DFT results

We ran r2SCAN meta-GGA on the Ti2CrRh (100) surface (P4/mmm) (outermost layer a half-occupied layer of Ti, subsurface CrRh) and found that its directionally averaged tensile surface stress is 2.6 N/m.